DFT results

Crystal	Space group	Case	Method	Result
Sr2MgCu3As4	P-4m2, tetragonal	-	r2SCAN	EFG Vzz (Sr) 1.76 ×10²¹ V/m²; Sr quadrupolar asymmetry parameter ηQ 0.20; magnitude of the Sr quadrupole coupling constant 13.0 MHz; highest nuclear quadrupole resonance frequency of strontium 2.16 MHz; EFG Vzz (Mg) -0.10 ×10²¹ V/m²; Mg quadrupolar asymmetry parameter ηQ 0.00
PtP2S6	R3, rhombohedral	-	r2SCAN+rVV10	bulk elastic modulus 32 GPa
Mg3BN3	P6_3/m, hexagonal	at 300 K	r2SCAN	cubic-to-harmonic force ratio in percent at classical thermal displacements 13; four-phonon scattering as a percentage of all scattering of heat-carrying phonons 4; Wigner coherence term as a percentage of total κL 3
CaAu2Ge	Pnma, orthorhombic	-	r2SCAN	Im ε_inter at ħω = 3 eV 12; Im ε_inter at ħω = 5 eV 5.8
Ti6O11(OH)2	C2/m, monoclinic	-	r2SCAN	shear modulus of elasticity 39.8 GPa; Young's modulus 105 GPa; Poisson's coefficient ν 0.31; ρ_calc 3.25 g/cc; bulk modulus 77.7 GPa; universal anisotropic index 3.1
KLiMnO2	C2/m, monoclinic	spins ferromagnetic	r2SCAN	largest local magnetic moment (spin contribution) 4.361 Bohr magnetons
frankdicksonite (BaF2)	-	+1.6% biaxial strain in the (110) plane, other dimensions held	PBEsol	lowest ω_opt(Γ) (< 0 if imaginary) 161.9 cm^-1
wurtzite HgSe	P6_3mc, hexagonal	-	r2SCAN+rVV10	solar absorptivity of the opaque material 71 %; T_lum (film thickness 10 nm) 53 %; hyperbolic bandwidth 0.00 eV; average interband ε₂ between 800 and 2500 nm 3.8